Computed values

With DFT-r2SCAN, we obtain for Eu3 O6 V1 [Cmc2₁] a Eu 5d projected DOS at the Fermi level (states/eV per Eu atom) of 0.074, a Eu 4f projected DOS at the Fermi level (states/eV per Eu atom) of 2.74, a V 3d projected DOS at the Fermi level (states/eV per V atom) of 0.59 and an O 2p projected DOS at the Fermi level (states/eV per O atom) of 0.089.

Calculations on Ba3 Ga1 O1 [Pm-3m] with r2SCAN+rVV10 yield a Ba 5d projected DOS at the Fermi level (states/eV per Ba atom) of 0.57, a Ga 4s projected DOS at the Fermi level (states/eV per Ga atom) of 0.019, a Ga 4p projected DOS at the Fermi level (states/eV per Ga atom) of 1.52 and an O 2p projected DOS at the Fermi level (states/eV per O atom) of 0.007.

Calculations on Ag2 Au3 Mg2 [C2/m] with DFT-r2SCAN yield an Ag 4d projected DOS at the Fermi level (states/eV per Ag atom) of 0.030 and an Au 5d projected DOS at the Fermi level (states/eV per Au atom) of 0.049.

With DFT-r2SCAN, we obtain for Ba2 Si3 Sn1 Zn4 [P-4m2] a Ba 5d projected DOS at the Fermi level (states/eV per Ba atom) of 0.096, a Zn 3d projected DOS at the Fermi level (states/eV per Zn atom) of 0.007, a Sn 5s projected DOS at the Fermi level (states/eV per Sn atom) of 0.041, a Sn 5p projected DOS at the Fermi level (states/eV per Sn atom) of 0.30 and a Si 3p projected DOS at the Fermi level (states/eV per Si atom) of 0.22.

With DFT-r2SCAN, we obtain for Ca2 Pd1 Sn3 [Cm] a Ca 3d projected DOS at the Fermi level (states/eV per Ca atom) of 0.27, a Pd 4d projected DOS at the Fermi level (states/eV per Pd atom) of 0.15, a Sn 5s projected DOS at the Fermi level (states/eV per Sn atom) of 0.055 and a Sn 5p projected DOS at the Fermi level (states/eV per Sn atom) of 0.36.

Calculations on Mo1 U2 [Fmmm] with DFT-r2SCAN yield a U 6d projected DOS at the Fermi level (states/eV per U atom) of 0.26, a U 5f projected DOS at the Fermi level (states/eV per U atom) of 1.70 and a Mo 4d projected DOS at the Fermi level (states/eV per Mo atom) of 0.49.

Calculations on Cu1 S6 Tl2 [C2/c] with r2SCAN+rVV10 yield a Tl 6s projected DOS at the Fermi level (states/eV per Tl atom) of 0.034, a Tl 6p projected DOS at the Fermi level (states/eV per Tl atom) of 0.057, a Cu 3d projected DOS at the Fermi level (states/eV per Cu atom) of 0.47 and a S 3p projected DOS at the Fermi level (states/eV per S atom) of 0.35.

With DFT-r2SCAN, we obtain for Al1 Fe2 Nb1 [P4/mmm] a Fe 3d projected DOS at the Fermi level (states/eV per Fe atom) of 0.42, a Nb 4d projected DOS at the Fermi level (states/eV per Nb atom) of 0.36 and an Al 3p projected DOS at the Fermi level (states/eV per Al atom) of 0.078.

With DFT-r2SCAN, we obtain for Ga2 Sb1 Y5 [I4/mcm] an Y 4d projected DOS at the Fermi level (states/eV per Y atom) of 0.92, a Ga 4s projected DOS at the Fermi level (states/eV per Ga atom) of 0.025, a Ga 4p projected DOS at the Fermi level (states/eV per Ga atom) of 0.31, a Sb 5s projected DOS at the Fermi level (states/eV per Sb atom) of 0.012 and a Sb 5p projected DOS at the Fermi level (states/eV per Sb atom) of 0.069.

Calculations on Co2 La3 Mg3 [C2/m] with DFT-r2SCAN yield a La 5d projected DOS at the Fermi level (states/eV per La atom) of 0.91, a La 4f projected DOS at the Fermi level (states/eV per La atom) of 0.078 and a Co 3d projected DOS at the Fermi level (states/eV per Co atom) of 0.59.

Calculations on Hf1 Mn1 W1 [Imma] with DFT-r2SCAN yield a Hf 5d projected DOS at the Fermi level (states/eV per Hf atom) of 0.38, a W 5d projected DOS at the Fermi level (states/eV per W atom) of 0.36 and a Mn 3d projected DOS at the Fermi level (states/eV per Mn atom) of 0.44.

With DFT-r2SCAN, we obtain for Ni5 P1 [C2/m] a Ni 3d projected DOS at the Fermi level (states/eV per Ni atom) of 0.97 and a P 3p projected DOS at the Fermi level (states/eV per P atom) of 0.25.